Task: estimate the r2SCAN with HSE06 band edges result for interstitial S in BiGaIr2S6 in P21/m (remark: further charges may be stable).
Answer: transition level above valence band (0/-2) 1.42 eV and transition level below conduction band (0/-2) 0.23 eV